DFT results

RaSr2Bi2 (P-3m1)
functional: r2SCAN+rVV10
unit-cell volume: 228.3 Å³
number of formula units Z: 1
volume per atom: 45.66 Å³

Ti3GaN (P4/mbm)
functional: DFT-PBEsol
conventional cell volume: 133.8 Å³
number of atoms in the cell: 10

Ba2BiNbO6 (C2/m)
functional: DFT (LDA)
unit cell volume (20 atoms): 306.1 Å³

Cr2TeO6 (P42/mnm)
functional: SevenNet-l3i5 (machine-learned potential)
cell volume V (18 atoms): 196.9 Å³